Computed values

| Compound | Symmetry | Method | Result |
|---|---|---|---|
| NbFeSb | F-43m | r2SCAN | valence-band separation Ev1 − Ev2 0.00 eV |
| AgCuZnSnTe4 | I-4 | r²SCAN+rVV10 | ratio of bulk modulus to shear modulus 2.66; longitudinal sound velocity 3.54 km s⁻¹; sound velocity vT (shear mode) 1.77 km s⁻¹; mean sound speed 1.99 km s⁻¹; Debye temperature θD 191 K; minimum lattice contribution to the thermal conductivity 0.41 W/m·K |